| Formula | Space group | System | Theory | Remark | Result | lab value |
|---|---|---|---|---|---|---|
| monoclinic As₂Te₃ | - | Sn replacing As (SnAs), 4i site at (0.29, 0, 0.86) | DD-RSH-CAM | - | zero-phonon line (ZPL) for hole capture at q = -1 0.39 eV; relaxation energy for hole capture in charge state -1 0.09 eV; peak photon energy emitted if hole capture by the -1 charge state is radiative 0.31 eV; full width at half maximum of the emission band at room temperature for hole capture at charge -1 0.16 eV | - |
| SrYAl4 | F-43m | - | PET-OMAD-S (machine-learned potential) | - | B_0 61 GPa | - |
| orthorhombic Cs₂TiTe₃ | Cmcm | - | r²SCAN+rVV10 shifted to the HSE06 gap | - | calculated absorption onset relative to the band gap 0.00 eV; threshold energy for direct absorption of 10 per micrometer 1.21 eV; α at 589 nm (direct transitions only) 11 per μm; ideal solar cell efficiency η (thickness L = 0.5 μm, direct absorption) 33.0 % | - |
| tetragonal Rb₂AgZnF₆ | I4/mmm | - | r²SCAN | - | Zn–F nearest-neighbor distance 1.94 Å; Ag–F nearest-neighbor distance 2.12 Å; Rb–F nearest-neighbor distance 2.97 Å | - |
| Pd6Au5Ge | Immm | (114) surface | r²SCAN | - | surface energy γ 1.36 J/m2 | - |
| imiterite Ag₂HgS₂ | - | (010) facet, 3.9 Å slab | r²SCAN | - | surface electron affinity 3.93 eV | - |
| rhombohedral Ge₅SSe₃Te | R3m | external pressure of 6 GPa | r²SCAN | - | cell parameter a 3.873 Å; cell length c 48.60 Å; calculated density 5.993 g/cm^3; avg. NN distance r_NN 2.631 Å; shortest center-to-vertex distance in the Se coordination polyhedron 2.621 Å; maximum distance from Se to its first-shell neighbors 2.903 Å | - |
| trigonal MgHg₇SSe₇ | P3m1 | - | r²SCAN | - | cell parameter a 4.331 Å; cell length c 28.29 Å; calculated density 7.275 g/cm^3; avg. NN distance r_NN 2.638 Å | - |
| Bi₂Se₃(0001)/TbVO₄(100) junction | - | - | r²SCAN+rVV10 | - | work of separation (WoS) 0.304 J/m2; shortest nearest-neighbor distance across the interface 3.00 Å; interfacial dipole energy -0.180 eV | - |
| rhombohedral CaBiO₃ | R3 | - | r²SCAN | - | energy of the nonpolar reference structure relative to the polar phase 76.4 meV atom⁻¹ | - |
| cubic Cs₂SnF₆ | Fm-3m | - | TASK | - | m_e* 1.19 m₀ | - |
| tetragonal NaPb | I4₁/acd | - | r²SCAN shifted to the HSE06 gap + spin-orbit coupling | - | calculated absorption onset relative to the band gap 0.17 eV; threshold energy for direct absorption of 10 per micrometer 0.74 eV; α at 589 nm (direct transitions only) 72 per μm; ideal solar cell efficiency η (thickness L = 0.5 μm, direct absorption) 5.4 % | - |
| Cu3Sn3S8 | R-3m | Sn 3d core level, reference: white tin, in space group 141 | r²SCAN | - | binding energy below the Fermi energy 485.91 eV; core-electron binding energy shift (ΔCEBE) 1.01 eV; initial-state contribution to the binding energy shift 0.48 eV; final-state relaxation component of ΔBE 0.52 eV | - |
| Sc(NH3)3Cl3 | P-1 | - | r²SCAN+rVV10 shifted to the HSE06 gap | - | zero-frequency electronic refractive index 1.66; electronic dielectric constant 2.77; refractive index n (λ = 589 nm) 1.69; long-wavelength birefringence 0.019; 589 nm birefringence 0.020; V-number 41 | - |
| tetragonal AgCuAl₂Te₄ | I-4 | holes | r²SCAN + spin-orbit coupling | - | thermoelectric power (TEP) at room temperature with doping of 1e+18 per cubic centimetre 449 μV/K; thermoelectric power (TEP) at room temperature with doping of 1e+19 per cubic centimetre 264 μV/K; thermoelectric power (TEP) at room temperature with doping of 1e+20 per cubic centimetre 121 μV/K; thermoelectric power (TEP) at room temperature with doping of 1e+21 per cubic centimetre 41 μV/K | - |
| monoclinic BiTaO₄ | C2/c | - | r²SCAN shifted to the HSE06 gap + spin-orbit coupling | - | n(589 nm) at 21° from c 2.06; RI at 589 nm (along b) 2.46; principal refractive index at 589 nm (44° from a) 2.47 | - |
| tetragonal Ru₃Co₂ | I4/mmm | - | HSEsol | - | density of states N(E) averaged over approximately E_F ± 0.2 eV 0.619 states/eV per atom; electron spin polarization in an energy window around E_F -12.01 %; largest on-site spin moment 2.155 μ_B | - |
| tetragonal Cu₂HgPbS₄ | I-42m | - | PET-MAD-S 1.6 (machine-learned potential) | - | single-crystal elastic constant C44 28.74 GPa; Voigt-Reuss-Hill Poisson ratio ν_VRH 0.356; longitudinal wave velocity of the polycrystalline aggregate 3.863 km/s; speed of sound (shear waves, polycrystal) 1.828 km/s; Debye temperature (elastic) 217.9 K | - |
| tetragonal Co₃Ga₂Al | P4/mmm | - | PBEsol | - | single-crystal elastic constant C33 275.0 GPa; single-crystal elastic constant C44 132.6 GPa; Voigt-Reuss-Hill Poisson ratio ν_VRH 0.299; longitudinal wave velocity of the polycrystalline aggregate 6.213 km/s; speed of sound (shear waves, polycrystal) 3.324 km/s; Debye temperature (elastic) 491.4 K | - |
| monoclinic Ag₂CdGeSe₃Te | Cm | - | PET-OMat-S (machine-learned potential) | - | lowest optical phonon frequency at Γ (imaginary shown as negative) 27.38 1/cm | - |
| Ca2RuGa3 | P63/mmc | 99Ru Mössbauer spectrum | r²SCAN | - | ruthenium isomer shift referenced to metallic ruthenium -0.35 mm/s; nuclear quadrupole coupling constant of ruthenium -0.36 mm/s; main component V_zz of the EFG tensor at Ru -4.67 ×10²¹ V/m²; Ru quadrupolar asymmetry parameter η_Q 0.00 | - |
| orthorhombic Zr₂Co₂Zn | Immm | - | r²SCAN | - | plasma energy ħω_p 3.25 eV; RMS Fermi velocity 3.30 ×10⁵ m/s; ρλ 17.5 ×10⁻¹⁶ Ω m²; min. plasma freq. 2.33 eV; Drude plasma energy (maximum over directions) 4.06 eV; electrical resistivity times electron mean free path (ρ·λ) for transport along the best axis 12.6 ×10⁻¹⁶ Ω m² | - |
| orthorhombic Sc₆Fe₂Co | Immm | - | r²SCAN | - | closest Fe–Fe contact distance 2.15 Å; Sc–Fe nearest-neighbor distance 2.62 Å; Sc–Co nearest-neighbor distance 2.63 Å | - |
| trigonal Li₃AcSb₂ | P-3m1 | - | HSE06 | - | calculated direct band gap 1.174 eV | - |
| monoclinic LaCrO₄F | C2/m | - | r²SCAN | - | per-atom electron population of the occupied O(2p) states 4.6; mean energy of the filled oxygen 2p states measured from the valence band edge -1.97 eV; per-atom electron population of the occupied F(2p) states 5.5; mean energy of the filled fluorine 2p states measured from the valence band edge -1.97 eV | - |
| orthorhombic Sc₃Zn₉Ga₂ | Immm | - | r²SCAN | - | ε″ (interband, 0.5 eV) 87; ε″ (interband, 0.75 eV) 60; ε″ (interband, 1 eV) 39; ε″ (interband, 1.25 eV) 26; ε″ (interband, 1.5 eV) 23; ε″ (interband, 2 eV) 18 | - |
| tetragonal SmCo₂Ge₂ | I4/mmm | - | PBEsol | - | mean atomic volume 15.9 Å3/atom | - |
| orthorhombic ordered In₀.₂Al₀.₈Sb | Imm2 | Sb self-interstitial (Sbᵢ) | r²SCAN+rVV10 with HSE06 band edges | further charges may be stable | (+1/−1) transition level above the valence band 0.70 eV; (+1/−1) transition level below the conduction band 0.90 eV | - |
| rhombohedral InSe | - | - | rVV10 | - | enthalpy of formation -0.48 eV per atom | formation enthalpy = -118 kJ/mol (rhombohedral, 298 K) |
| rhombohedral Ni₂Fe₃Nb(PO₄)₆ | R3 | - | HSE06 | - | largest sphere-integrated Fe moment magnitude 4.06 μ_B; largest sphere-integrated Ni moment magnitude 1.77 μ_B | - |
| trigonal AcNpTiO₆ | P312 | - | r²SCAN | - | calculated band-gap energy 0.81 eV | - |
| glassy Si₂₈.₂Ba₇.₇Al₆.₈O₂₃.₅N₃₃.₈ | - | - | r²SCAN+rVV10 | a learned potential made the glass | harmonic c_V at 100 K 0.185 J/g·K; harmonic c_V at 150 K 0.293 J/g·K; harmonic c_V at 200 K 0.388 J/g·K; harmonic c_V at 250 K 0.469 J/g·K; harmonic c_V at room temperature 0.536 J/g·K; harmonic c_V at 400 K 0.635 J/g·K | - |